{"formula": "monoclinic Cu5Ag2", "sg": "C2/m", "xc": "r2SCAN", "conventional cell volume (14 atoms) [Å³]": 184.4}
{"formula": "ZrScPb2", "sg": "Pmmm", "xc": "LDA", "conventional cell volume (4 atoms) [Å³]": 90.55}
{"formula": "hexagonal W4Si8N16F", "sg": "P-6m2", "xc": "r2SCAN", "conventional cell volume [Å³]": 308.6, "number of formula units Z": 1, "volume per atom [Å³]": 10.64}
{"formula": "tetragonal ordered Mg0.8Cd0.2O", "sg": "I4/m", "xc": "PBE+D3(BJ)", "conventional cell volume [Å³]": 210.2, "number of atoms in the cell": 20}
{"formula": "perovskite potassium tantalate", "xc": "SCAN+rVV10", "conventional cell volume (5 atoms) [Å³]": 62.97}
{"formula": "monoclinic TaPt3", "sg": "P21/m", "xc": "PET-OMat (a learned potential that was trained on PBE), at its own relaxed structure and not DFT's", "conventional cell volume (16 atoms) [Å³]": 254.1, "volume per atom [Å³]": 15.88}
{"formula": "NiAs-type AlAs", "sg": "P63/mmc", "xc": "revTPSS", "conventional cell volume (Z = 2) [Å³]": 72.08}
{"formula": "orthorhombic Cu3SbTe2S2", "sg": "Cmm2", "xc": "SevenNet-0 (machine-learned potential)", "remark": "doubtful: it relaxed to a cell whose proportions differ from the given one's by over 8%", "conventional cell volume (Z = 2) [Å³]": 384.8}
{"formula": "trigonal ordered Pb2ZnS1.5Se1.5", "sg": "P3m1", "xc": "LDA", "conventional cell volume (12 atoms) [Å³]": 338.4}
{"formula": "LaRu3Si2", "sg": "P6/mmm", "xc": "r2SCAN", "conventional cell volume (6 atoms) [Å³]": 100.0}
{"formula": "orthorhombic NdNiRu", "sg": "Imma", "xc": "r2SCAN", "conventional cell volume [Å³]": 206.8, "number of atoms in the cell": 12}
{"formula": "Tb3ONSe2", "sg": "C2/m", "xc": "r2SCAN", "conventional cell volume [Å³]": 587.4, "number of atoms in the cell": 28}
{"formula": "orthorhombic Ta3V2N5", "sg": "Amm2", "xc": "MACE-MPA-0 (machine-learned potential)", "conventional cell volume [Å³]": 202.5, "number of formula units Z": 2}
{"formula": "InVI4", "sg": "C2/m", "xc": "r2SCAN+U+rVV10", "conventional cell volume (Z = 2) [Å³]": 426.7}
{"formula": "cubic Sc2NiZn", "sg": "Fm-3m", "xc": "BLYP", "conventional cell volume [Å³]": 286.8, "number of atoms in the cell": 16, "volume per atom [Å³]": 17.92}
{"formula": "monoclinic AgAl5", "sg": "P2/m", "xc": "LDA", "conventional cell volume [Å³]": 95.11, "number of atoms in the cell": 6}
{"formula": "tetragonal Rb2Sc2Bi2S", "sg": "I4/mmm", "xc": "rVV10", "conventional cell volume (Z = 2) [Å³]": 466.2}
{"formula": "tetragonal Ti4CuAg", "sg": "P4/mmm", "xc": "MACE-MPA-0 (machine-learned potential)", "conventional cell volume [Å³]": 97.73, "number of atoms in the cell": 6, "volume per atom [Å³]": 16.29}
{"formula": "TiAu2", "sg": "I4/mmm", "xc": "r2SCAN", "conventional cell volume [Å³]": 101.4, "number of formula units Z": 2, "volume per atom [Å³]": 16.90}
{"formula": "orthorhombic NbPt", "sg": "Pnma", "xc": "PBEsol", "conventional cell volume (16 atoms) [Å³]": 260.0}
{"formula": "rhombohedral Zr2PdAl3", "sg": "R-3m", "xc": "r2SCAN+D3(BJ)", "conventional cell volume (hexagonal axes, Z = 3) [Å³]": 307.2}
{"formula": "Y2Ge5", "sg": "Pmmn", "xc": "PBEsol", "conventional cell volume (14 atoms) [Å³]": 283.6, "volume per atom [Å³]": 20.26}
{"formula": "monoclinic HfNbMo2", "sg": "Pm", "xc": "revTPSS", "conventional cell volume (4 atoms) [Å³]": 68.85}
{"formula": "orthorhombic AcTeBr", "sg": "Pnma", "xc": "r2SCAN+rVV10", "conventional cell volume (12 atoms) [Å³]": 393.5, "volume per atom [Å³]": 32.79}